Calculated properties

AsTe (P-3m1) was studied in r2SCAN+rVV10, where its worst-axis ρ0λ equals 577 ×10⁻¹⁶ Ω m².
Within r²SCAN, Mg3In (Pmmm) is found to have a worst-axis ρ0λ of 11.3 ×10⁻¹⁶ Ω m².
Within r²SCAN, WCrB2 (I4_1md) is found to have a worst-axis ρ0λ of 19.6 ×10⁻¹⁶ Ω m².
Sc5Mg2Pd2Ag (P4/mbm) was studied in r²SCAN, where its worst-axis ρ0λ equals 27.8 ×10⁻¹⁶ Ω m².
Within r²SCAN, Pd5In2Ge (Pbam) is found to have a worst-axis ρ0λ of 20.0 ×10⁻¹⁶ Ω m².
TiCo2 (P6_3/mmc) was studied in r²SCAN, where its worst-axis ρ0λ equals 14.0 ×10⁻¹⁶ Ω m² and its degree of spin polarization of the current equals 49 %.
Y3Mg3CuAgGa (P-6) was studied in r²SCAN, where its worst-axis ρ0λ equals 27.3 ×10⁻¹⁶ Ω m².
Y4Sc3S8 (C2/m) was studied in r²SCAN, where its worst-axis ρ0λ equals 19.0 ×10⁻¹⁶ Ω m².